DFT results

crystal  space group  method  result
NbIr2  P6/mmm  r²SCAN  cell volume V (3 atoms) 46.64 Å³
TiNbSe4  C2/m  PET-OMAD-S (machine-learned potential)  conventional cell volume (Z = 4) 576.7 Å³
Sr₆CaZr(BO₃)₆  R3̄  r²SCAN+rVV10  unit cell volume (hexagonal axes) 1203 Å³; number of formula units Z 3
Ti3Mo2Rh  P4/mmm  PBEsol  unit-cell volume 89.76 Å³; number of atoms in the cell 6; volume per atom 14.96 Å³
FeCo₃  P6̄m2  PET-OMat-S (machine-learned potential)  cell volume (4 atoms) 43.13 Å³
MgLa3O  Pm-3m  SG4  unit cell volume 128.4 Å³; number of atoms in the cell 5
LiTl₂NpSe₄  P2/m  r²SCAN+rVV10  cell volume V (Z = 1) 213.9 Å³; volume per atom 26.74 Å³
Bi₂SbTe₄  Imma  PBEsol  unit cell volume 955.6 Å³; number of formula units Z 4; volume per atom 34.13 Å³